Simulation summary

crystal & space group & theory & result \\
\hline
KOs2O6 & P4/mmm & r2SCAN & unit cell volume (18 atoms) 238.5 Å³ \\
ruthenium cobalt palladium silicide Ru$_{2}$CoPdSi$_{8}$ & #10 & LDA & unit cell volume (Z = 1) 171.3 Å³ \\